Q: What does r2SCAN give for CaTiO3 (space group P4mm)?
A: The cell volume V (5 atoms) is 58.65 Å³.